| formula | symmetry | method | result |
|---|---|---|---|
| monoclinic SrAuScS3 | P21/m, No. 11 | DFT-r2SCAN | cell volume V (12 atoms) 263.2 Å³ |
| Ir2CdAl | P4/mmm | PET-OMat-S (machine-learned potential) | cell volume V 61.66 Å³; number of formula units Z 1 |
| Sc2TaRu3 | Cmmm | DFT-r2SCAN | cell volume V 385.7 Å³; number of atoms in the cell 24 |
| Ag2SiTe3 | Cmc21 | DFT-r2SCAN | cell volume V 730.5 Å³; number of formula units Z 4 |
| hexagonal ordered GaSe0.5S0.5 | P-6m2, No. 187 | PBE+D3(BJ) | cell volume V (8 atoms) 183.3 Å³ |
| monoclinic MgMoSe4 | C2/c, No. 15 | rVV10 | cell volume V (Z = 4) 603.2 Å³ |
| triclinic C6H2B2Cl2O4 | P-1, No. 2 | DFT (LDA) | cell volume V 188.5 Å³; number of formula units Z 1; volume per atom 11.78 Å³ |
| trigonal Ba2La2Ac2Rh11 | P-3m1, No. 164 | DFT-PBE | cell volume V 362.8 Å³; number of formula units Z 1; volume per atom 21.34 Å³ |
| tetragonal NbIr4Al5 | P4/mmm, No. 123 | PET-OMat-S (machine-learned potential) | cell volume V 143.5 Å³; number of formula units Z 1 |
| CsCl-type RhIn | - | DFT-PBEsol | cell volume V (Z = 1) 32.42 Å³ |
| rhombohedral Zn8Co15ScS32 | R-3m, No. 166 | DFT-r2SCAN | cell volume V (hexagonal axes, Z = 3) 2686 Å³; volume per atom 15.99 Å³ |
| δ′-dititanium nitride | - | DFT-r2SCAN | cell volume V 150.9 Å³; number of formula units Z 4 |